Simulation summary

Crystal & Symmetry & Case & Functional & Result \\
\hline
CoNiPt$_{2}$ & P4/mmm, tetragonal & - & PBEsol+DMFT & coefficient of the T-linear term in the electronic heat capacity 63.16 mJ/(mol K²) \\
Cu$_{12}$Ga$_{3}$Al & P4/mmm, tetragonal & - & r2SCAN & energy above the convex hull 10 meV atom⁻¹; cohesive energy E$_{c}$ 3.80 eV/atom; N(E$_{F}$) 0.27 per eV per atom; bare linear specific-heat coefficient γ$_{b}$ 10.4 mJ/(mol K²); ρ 8.55 g/cm^3 \\
Sc$_{3}$Al$_{5}$O$_{12}$ & Ia$\bar{3}$d, cubic & element: Sc & a learned potential, harmonic, on a structure that the potential relaxed and DFT didn't & edge ratio ν$_{high}$/ν$_{low}$ of the lowest-lying vibrational band gap predicted by an ML potential (1 for a gapless spectrum) 1.07; MLIP zero-point energy E$_{ZPE}$ 85.8 meV atom⁻¹; S$_{vib}$ (298 K, MLIP) 264 J/(mol K); Sc phonon band center (MLIP) 259 cm⁻¹; rms displacement of Sc along one axis at 298 K from a machine-learned potential 0.065 Å \\
V3Mo2 & I4/mmm & on the lattice of Ti3Mo2 & PBEsol+DMFT & coefficient of the T-linear term in the electronic heat capacity 16.505 mJ/(mol K²) \\